formula	symmetry	theory	remark	result
NH4B11O16(OH)2	C2/c	r²SCAN+rVV10	-	cell volume (Z = 4) 1433 Å³
V3Ta5	P4/mmm	DFT (PBEsol)	-	cell volume 127.5 Å³; number of formula units Z 1
MgInAlTe4	I-4	DFT (r2SCAN)	-	cell volume 487.6 Å³; number of formula units Z 2
Ir2PtNiAl2	P4mm	vdW-DF2	-	cell volume 88.71 Å³; number of atoms in the cell 6
MnGe₄S₅	I4	HISS	not the ground state	cell volume 426.0 Å³; number of formula units Z 2
WTi2VSi4	Pmm2	SevenNet-l3i5 (machine-learned potential)	doubtful: it relaxed to a cell whose proportions differ from the given one's by over 8%	cell volume (Z = 1) 114.4 Å³
Mn₅Fe	P6̄2m	MEAM (force field)	-	cell volume 73.97 Å³; number of atoms in the cell 6
LiBiHf2O6	R3	MACE-MPA-0 (machine-learned potential)	-	cell volume (hexagonal axes, 30 atoms) 402.4 Å³
Fr₂LiEuAt₆	Fm3̄m	r²SCAN+rVV10	-	cell volume 1873 Å³; number of formula units Z 4
SrCu₂In₂	I4/mmm	BEEF-vdW	-	cell volume (10 atoms) 235.8 Å³; volume per atom 23.58 Å³
CaZrNb₂B₈	Immm	HSEsol	-	cell volume (Z = 2) 233.4 Å³
AgTlO2	C2/m	DFT (r2SCAN)	-	cell volume 130.2 Å³; number of atoms in the cell 8
Ti₄InPN₂	P6̄m2	DFT (r2SCAN)	-	cell volume 105.9 Å³; number of atoms in the cell 8
TiGaSn	P2	DFT (r2SCAN)	-	cell volume (69 atoms) 1532 Å³
FeCrRh₂O₆	R3	r²SCAN+U	-	cell volume (hexagonal axes) 308.1 Å³; number of atoms in the cell 30
CoRu₂S₆	Pnnm	r²SCAN+rVV10	-	cell volume (Z = 2) 269.5 Å³; volume per atom 14.97 Å³
B2 CoFe	-	DFT (LDA)	-	cell volume 21.23 Å³; number of atoms in the cell 2; volume per atom 10.62 Å³
Sr₂Er₂Cr₄O₁₁	Cmmm	PBE+U	-	cell volume 462.1 Å³; number of atoms in the cell 38
CaZrP₂O₈	C2/m	r²SCAN+D3(BJ)	-	cell volume (Z = 2) 310.6 Å³
RaMnSbF	P4/nmm	r²SCAN+rVV10	-	cell volume 205.1 Å³; number of atoms in the cell 8
AsSeS	P3₁21	DFT (r2SCAN)	-	cell volume (Z = 6) 540.9 Å³; volume per atom 30.05 Å³
LiAcAsH	P6̄m2	hybrid DFT (HSE06)	-	cell volume (4 atoms) 73.12 Å³
NaGeBi	P6₃mc	DFT (PBEsol)	-	cell volume 175.0 Å³; number of formula units Z 2
Cd₄ZnTe₅	Imm2	bond-order (force field)	-	cell volume 652.1 Å³; number of formula units Z 2; volume per atom 32.61 Å³